Computed values

crystal & symmetry & functional & remark & magnetic moment [μB per formula unit] \\
\hline
Na3Sb5O13 & R3m & r2SCAN meta-GGA & - & 0.00 \\
Ag2PbMgS4 & I-4 & r²SCAN+rVV10 & - & 0.00 \\
K3Mo2O7Br & P63/mmc & r²SCAN+rVV10 & - & 0.00 \\
PrAsO4 & I41/a & DFT (PBEsol) & other calculations of this phase find no net moment & 2.00 \\
VOF & R-3 & revTPSS & another spin order may be lower & 2.00 \\
MgCdZn2S4 & Pmm2 & r2SCAN meta-GGA & - & 0.00 \\
Gd2ThP3 & Immm & r2SCAN meta-GGA & - & 0.00 \\
V2Zn5Pt & C222 & DFT-LDA & another spin order may be lower & 2.36 \\
P3-NaVS2 & - & DFT (PBEsol) & other calculations of this phase find no net moment & 2.00 \\
Zn8Ge8Sb15As & C2 & HSE06 hybrid DFT & - & 0.00 \\
hashemite (BaCrO4) & - & r²SCAN+rVV10 & - & 0.00 \\
Na2Ti2Sb2O & I4/mmm & PBE0 & - & 2.06 \\